Q: What does r2SCAN give for Ta2MoC2 (P63/mmc)?
A: The total magnetic moment is 0.00 μB/formula unit.

Task: estimate the r2SCAN result for Ni24Pt7AuGe30SiB (P1).
Answer: total spin moment 0.00 μB/formula unit

Task: estimate the r2SCAN result for ScZn2CrO5 (P63/mmc) (remark: another spin order may be lower).
Answer: magnetic moment per formula unit 3.00 μB

Task: estimate the PBE result for TiTaO4 (P-4m2) (remark: another spin order may be lower).
Answer: magnetic moment per formula unit 0.91 μB

Q: What does PBEsol give for K2CuHgI5 (Fmm2)?
A: The total spin moment is 0.00 μB per formula unit.

Q: What does r²SCAN+U+rVV10 give for CoSb2S2O4F12 (P-1) (remark: the magnetic order is undecided)?
A: The total magnetic moment is 3.00 μB per formula unit.

Task: estimate the r2SCAN result for Mg3Fe2H14 (P-4).
Answer: total spin moment 0.00 μB per formula unit

Task: estimate the r²SCAN+U result for ZrV3O9 (P-1) (remark: the magnetic order is undecided).
Answer: magnetic moment per formula unit 1.00 μB